Calculated properties

delafossite CuRhO2 (space group R-3m) was studied in r2SCAN, where its formation enthalpy equals -0.80 eV/atom.
orthorhombic Br7 Ce2 Na2 (space group Imm2) was studied in r²SCAN+U, where its formation enthalpy equals -2.01 eV/atom.
Within r2SCAN, trigonal molybdenum hemicarbide (space group P3̄1m) is found to have a formation enthalpy of -0.15 eV/atom. As measured, Mo2C (phase not stated) has a formation enthalpy of -45.56 kJ/mol (298 K).
monoclinic lithium ytterbium polyphosphate (space group C2/c) was studied in r2SCAN, where its formation enthalpy equals -2.59 eV/atom.
La3MgGaSe7 (space group P63) was studied in r²SCAN+rVV10, where its formation enthalpy equals -1.89 eV/atom.
Within MS0, RbNaCdSnS4 (space group I-4) is found to have a formation enthalpy of -0.92 eV/atom.
Within rMS-RPBEl, AuAg2Zn (space group P4/mmm) is found to have a formation enthalpy of -0.11 eV/atom.
Within LDA, TaWSe2Te2 (space group P3m1) (remark: doubtful: it includes the strain energy of another functional's geometry) is found to have a formation enthalpy of -0.44 eV/atom.